First-principles data

According to r²SCAN+U+rVV10, Br2 F1 Ti1 (Immm, #71) has a single-crystal elastic constant C11 of 70.2 GPa, a single-crystal elastic constant C12 of 8.6 GPa, a single-crystal elastic constant C13 of 14.6 GPa, a single-crystal elastic constant C22 of 207 GPa, a single-crystal elastic constant C23 of 6.5 GPa and a single-crystal elastic constant C33 of 23.9 GPa.
According to r2SCAN, Hf3O3N2 (Cmcm) has a single-crystal elastic constant C44 of 83.5 GPa, a single-crystal elastic constant C55 of 116 GPa and a single-crystal elastic constant C66 of 39.8 GPa.
According to r2SCAN, Ga1 Ge1 Sc2 (Amm2, #38) has a single-crystal elastic constant C11 of 181 GPa, a single-crystal elastic constant C12 of 62.8 GPa, a single-crystal elastic constant C13 of 33.8 GPa, a single-crystal elastic constant C22 of 154 GPa, a single-crystal elastic constant C23 of 44.1 GPa and a single-crystal elastic constant C33 of 209 GPa.
According to r²SCAN+rVV10, S3 Si1 Sn1 (P21/c, #14) has a single-crystal elastic constant C46 of -2.1 GPa.
At the r2SCAN level, Ga3 Rh1 Y4 (Pmm2, #25) shows a single-crystal elastic constant C11 of 94.7 GPa, a single-crystal elastic constant C12 of 66.2 GPa, a single-crystal elastic constant C13 of 64.5 GPa, a single-crystal elastic constant C22 of 93.9 GPa, a single-crystal elastic constant C23 of 59.3 GPa and a single-crystal elastic constant C33 of 112 GPa.
At the r2SCAN level, Ca2Cu3Al (P63/mmc) shows a single-crystal elastic constant C11 of 113 GPa, a single-crystal elastic constant C12 of 38.0 GPa, a single-crystal elastic constant C13 of 41.8 GPa, a single-crystal elastic constant C33 of 126 GPa and a single-crystal elastic constant C44 of 31.0 GPa.
According to r²SCAN+U, Ag3 Ni1 O8 P2 (C2/m, #12) (remark: elastically unstable) has a single-crystal elastic constant C44 of 5.2 GPa, a single-crystal elastic constant C55 of 25.4 GPa, a single-crystal elastic constant C66 of 11.3 GPa, a single-crystal elastic constant C15 of 6.6 GPa, a single-crystal elastic constant C25 of -6.7 GPa and a single-crystal elastic constant C35 of -5.0 GPa.
According to r²SCAN+rVV10, C5H4NO3PSn (P21/c, #14) has a single-crystal elastic constant C11 of 31.1 GPa, a single-crystal elastic constant C12 of 2.7 GPa, a single-crystal elastic constant C13 of 0.8 GPa, a single-crystal elastic constant C22 of 12.6 GPa, a single-crystal elastic constant C23 of 3.9 GPa and a single-crystal elastic constant C33 of 8.3 GPa.
At the r²SCAN+rVV10 level, Ba2 Rh1 Zn1 (P63/mmc, #194) shows a single-crystal elastic constant C11 of 47.9 GPa, a single-crystal elastic constant C12 of 30.1 GPa, a single-crystal elastic constant C13 of 7.8 GPa, a single-crystal elastic constant C33 of 25.7 GPa and a single-crystal elastic constant C44 of 1.4 GPa.
According to r2SCAN, Li8 N2 Se1 (I41md, #109) has a single-crystal elastic constant C11 of 114 GPa, a single-crystal elastic constant C12 of 19.6 GPa, a single-crystal elastic constant C13 of 26.1 GPa, a single-crystal elastic constant C33 of 103 GPa, a single-crystal elastic constant C44 of 35.9 GPa and a single-crystal elastic constant C66 of 33.9 GPa.
According to r²SCAN+U, In1 Mg2 O6 W1 (P1, #1) has a single-crystal elastic constant C24 of -6.1 GPa, a single-crystal elastic constant C25 of -1.8 GPa, a single-crystal elastic constant C26 of -3.0 GPa, a single-crystal elastic constant C34 of 0.4 GPa, a single-crystal elastic constant C35 of -1.7 GPa and a single-crystal elastic constant C36 of 0.8 GPa.
At the r²SCAN+U level, MnSn(BO3)2 (R-3) shows a single-crystal elastic constant C11 of 323 GPa, a single-crystal elastic constant C12 of 118 GPa, a single-crystal elastic constant C13 of 95.0 GPa, a single-crystal elastic constant C33 of 182 GPa, a single-crystal elastic constant C44 of 56.7 GPa and a single-crystal elastic constant C14 of 18.2 GPa.